| compound | space group | system | functional | remark | result | experiment |
|---|---|---|---|---|---|---|
| Pt2 S2 Se4 Ti1 | P3m1, #156 | P = 1.5 GPa | LDA | - | mean density of states in a window of roughly ±0.2 eV centred on E_F 0.300 states/eV per atom | - |
| Sr4MoAlO8 (strontium molybdenum aluminum oxide) | Cmmm, #65 | neutral O vacancy (next to 1 Mo), cell size N_atoms = 28 | r2SCAN | - | mean density of states in a window of roughly ±0.4 eV centred on E_F 0.167 states/eV per atom; near-E_F spin polarization 96.63 %; net magnetic moment of the simulation cell (spin only) 4 μ_B | - |
| C2H9CoNO7P2 | P-1, #2 | - | r2SCAN+U+rVV10 | - | elastic tensor component C45 -1.8 GPa; elastic tensor component C46 -2.4 GPa; elastic tensor component C56 -5.6 GPa | - |
| magnesium cyanamide (MgCN2) | R-3m, #166 | - | derived from diffusion Monte Carlo on cohesion (with LDA's fixed nodes) and from the RPA on formation and cohesion (on r2SCAN's orbitals) | - | cohesive-energy deficit in the random-phase approximation (RPA) 0.27 eV atom⁻¹ | - |
| vanadium/InAlAs2(110) Schottky contact | - | - | r2SCAN | - | interface energy E_int 0.46 J/m2 | - |
| TaNiCuSi2 | I-4m2 | - | PBEsol | - | elastic tensor component C33 298.6 GPa; elastic tensor component C44 86.83 GPa; isotropic Poisson ratio (VRH) 0.337; polycrystalline P-wave velocity 5.709 km/s; S-wave velocity of the polycrystalline material 2.830 km/s; elastic Debye temperature θ_D 403.7 K | - |
| rutile zinc fluoride | - | r2SCAN-optimized structure | r2SCAN with independent particles and HSE06's gap, where absorption reaches 1 per μm | - | calculated optical band gap energy 7.21 eV | band gap = 7.0 eV |
| Be2 Dy2 Ge1 O7(101) surface | P-421m, #113 | terminated by BeO (out of BeO2) over O (out of BeO2) and DyO | r2SCAN | 4f levels left out | filled surface-state level above E_v 1.08 eV; depth of empty surface states below the conduction band minimum 0.26 eV; direction-averaged surface stress (tensile positive) -0.9 N/m | - |
| La6Cu5Al | Cmmm | - | r2SCAN | - | unscreened plasma frequency 3.55 eV; root mean square (RMS) electron velocity on the Fermi surface 3.99 ×10⁵ m/s; ρ_0 × λ 16.9 ×10⁻¹⁶ Ω m²; lowest plasma frequency ω_p 3.48 eV; maximum plasma frequency 3.67 eV; ρλ product along the best axis 16.2 ×10⁻¹⁶ Ω m² | - |
| V5GeSi2 | I4/mcm | (213) surface | PBEsol | - | work function Φ 4.40 eV | - |
| Li2CoW2O8 (lithium cobalt tungsten oxide) | P-1, #2 | - | r2SCAN+U | - | Co quadrupolar coupling constant C_Q (absolute value) 99.3 MHz; highest-frequency Co NQR line 21.3 MHz; tungsten electric field gradient (V_zz) 23.4 ×10²¹ V/m²; η of the EFG at W 0.51 | - |
| intermetallic Mg2CoZn3 | R-3m, #166 | - | r2SCAN | - | calculated energy band gap 0.00 eV | - |
| Ag6Se2S | C2/c | - | r2SCAN | - | selenium electric field gradient (V_zz) 5.94 ×10²¹ V/m²; η of the EFG at Se 0.45; sulfur electric field gradient (V_zz) -4.31 ×10²¹ V/m²; η of the EFG at S 0.58; S quadrupolar coupling constant C_Q (absolute value) 7.23 MHz; highest-frequency S NQR line 3.81 MHz | - |
| HgZnTe2 | I-42d | at 3 GPa | HSE06 | - | calculated energy band gap 1.19 eV | - |
| Mn2Pt5Si (manganese platinum silicide) | Pbam, #55 | - | r2SCAN | - | absolute value of the spin moment μ_S at the Mn site (SOC included) 4.09 μ_B | - |
| RbTl3Br8 | C2/m | - | r2SCAN | - | r²SCAN bandgap excluding SOC 2.06 eV | - |
| LiNiGaF6 (lithium nickel gallium fluoride) | P42nm, #102 | - | HSE06 | - | calculated direct band gap 6.58 eV | - |
| C18H10Ca2CuO14 | P-1, #2 | - | r2SCAN+rVV10 | - | μ_0M 0.026 T | - |
| C12H12CdCl2N2 | C2/c, #15 | - | r2SCAN+rVV10 shifted to the HSE06 gap | - | lowest photon energy with direct absorption coefficient α_dir ≥ 1 μm⁻¹ 3.77 eV; calculated offset of the absorption onset above the band gap 0.09 eV; lowest photon energy with direct absorption coefficient α_dir ≥ 10 μm⁻¹ 3.97 eV; direct absorption coefficient at 589 nm 0.00 per μm; ideal solar cell efficiency for a 0.5 μm thick absorber with direct absorption only 0.4 % | - |
| P42/mnm TiO2(100) on P42/mnm NiF2(100) | - | - | r2SCAN+rVV10 | - | work per unit area to separate the interface into two free surfaces 2.27 J/m2; closest atomic contact across the interface 1.97 angstrom; interface dipole potential -0.534 eV | - |
| V2B3(111) with a tin(110) overlayer | - | - | r2SCAN+rVV10 | - | work per unit area to separate the interface into two free surfaces 2.08 J/m2; closest atomic contact across the interface 2.41 angstrom; contact potential difference Φ(Sn) − Φ(V2B3) -0.274 eV | - |
| intermetallic RuAl3 | Cmcm, #63 | - | HSE06 | - | calculated energy band gap 0.00 eV | - |
| MgZr2N | R-3m | (10-11) surface, ending in half a plane of Mg over Zr | r2SCAN | - | work function Φ 3.50 eV | - |
| KPrO2(10-14) covered by molybdenum trioxide (100) | - | - | r2SCAN+rVV10 with HSE06 band edges | 4f levels left out | valence band offset E_v(MoO3) − E_v(KPrO2) -1.92 eV; conduction band offset E_c(MoO3) − E_c(KPrO2) -3.75 eV | - |